{"compound": "LiNbO3-type ZnTiO3", "space_group": "R3c", "system": "(11-20) surface", "method": "r²SCAN+U", "remark": "with the H2O split", "E_ads(H2O) on a metal or metalloid ion [eV]": -1.78}
{"compound": "Rb3U3Ge2O13 (10-10)", "space_group": "P-62c", "method": "r²SCAN+U", "E_ads(H2O) on a metal or metalloid ion [eV]": -0.66, "E_ads(CO) on a metal or metalloid ion [eV]": -0.28, "ΔΔE_ads(CO − H2O) at a metal/metalloid ion site [eV]": 0.37}